Simulation summary

When MgHgTe$_2$ (space group Pmn2$_1$, No. 31) is calculated with SevenNet-0 (machine-learned potential), the volume of the unit cell is 285.7 Å³ and the number of atoms in the cell is 8.
We ran PET-OMat-S (machine-learned potential) on Co3NiIn2 (space group Amm2) (remark: doubtful: it relaxed to a cell whose proportions differ from the given one's by over 8%) and found that its cell volume V is 169.6 Å³, its number of atoms in the cell is 12 and its volume per atom is 14.14 Å³.
When tin(IV) oxide (SnO$_2$) (space group Pnma, No. 62) is calculated with HSE, the cell volume V is 326.6 Å³, the number of atoms in the cell is 24 and the volume per atom is 13.61 Å³.
We ran optB88-vdW on Nb2PdC (space group R-3m) and found that its conventional cell volume (hexagonal axes) is 173.8 Å³ and its number of atoms in the cell is 12.
When Sr$_2$Ag$_2$SeTeF$_2$ (space group P4mm, No. 99) is calculated with AM05, the unit cell volume is 166.4 Å³ and the number of atoms in the cell is 8.
When AgHF2 (space group P63/mmc) is calculated with GGA-PBEsol, the cell volume V (8 atoms) is 111.5 Å³.
When V$_3$BiSb (space group R-3m, No. 166) is calculated with r²SCAN, the volume of the unit cell (hexagonal axes) is 547.9 Å³ and the number of atoms in the cell is 30.
We ran r2SCAN+rVV10 on NdScTe$_3$ (space group Cmcm, No. 63) and found that its volume of the unit cell (20 atoms) is 608.2 Å³.
We ran MACE-MPA-0 (machine-learned potential) on TlFeO3 (space group R-3c, #167) and found that its volume of the unit cell (hexagonal axes) is 368.8 Å³ and its number of atoms in the cell is 30.
We ran r²SCAN on HfMoN2 (space group P-6m2) and found that its volume of the conventional unit cell (4 atoms) is 50.36 Å³.
When Hf$_4$Zr$_4$Ir$_4$Co$_3$Ni (space group P-43m, No. 215) is calculated with SevenNet-l3i5 (machine-learned potential) (remark: not the ground state), the volume of the conventional unit cell is 274.6 Å³, the number of atoms in the cell is 16 and the volume per atom is 17.16 Å³.
When EuCaBi (space group I4/mmm, No. 139) is calculated with GGA-PBEsol, the volume of the conventional unit cell (12 atoms) is 382.3 Å³ and the volume per atom is 31.86 Å³.
When YI3 (space group R-3) is calculated with r2SCAN+rVV10, the unit-cell volume (hexagonal axes, Z = 6) is 1012 Å³ and the volume per atom is 42.17 Å³.
When Ag$_2$SnP$_2$ (space group P-3m1, No. 164) is calculated with r²SCAN, the unit cell volume (5 atoms) is 98.00 Å³.
When CaIn2F8 (space group C2/m) is calculated with r²SCAN, the cell volume is 312.2 Å³ and the number of atoms in the cell is 22.
When Be$_{12}$Zr (space group I4/mmm, No. 139) is calculated with PET-OMAD-S (machine-learned potential), the unit cell volume is 232.9 Å³ and the number of formula units Z is 2.
When RaAuSF (space group P4/nmm) is calculated with HISS, the volume of the unit cell (8 atoms) is 176.5 Å³ and the volume per atom is 22.06 Å³.
We ran BEEF-vdW on MoSiGe (space group P3$_2$12, No. 153) and found that its volume of the conventional unit cell (9 atoms) is 129.9 Å³.
When CsMgBiBr$_6$ (space group P-31c, No. 163) is calculated with HSE, the cell volume V is 738.6 Å³ and the number of formula units Z is 2.
We ran r2SCAN+U on Ag4PuF10 (space group I4/m) and found that its unit cell volume (30 atoms) is 421.8 Å³ and its volume per atom is 14.06 Å³.
We ran GGA-PBEsol on Y$_2$ZrP$_3$ (space group I4/mmm, No. 139) and found that its volume of the conventional unit cell is 244.9 Å³, its number of formula units Z is 2 and its volume per atom is 20.41 Å³.
We ran HSE06+D3 on CS2 (space group Cmce) and found that its cell volume is 354.0 Å³, its number of formula units Z is 4 and its volume per atom is 29.50 Å³.
We ran r²SCAN on FrMgAlF6 (space group Imma) and found that its volume of the unit cell is 515.5 Å³ and its number of atoms in the cell is 36.
We ran GAM on Pb2Sn2SeSTe2 (space group P2/m) and found that its cell volume is 267.9 Å³, its number of formula units Z is 1 and its volume per atom is 33.49 Å³.